First-principles data

With DFT (PBE), we obtain for trigonal PbGe (space group P3m1, no. 156) a unit cell volume (Z = 4) of 265.6 Å³.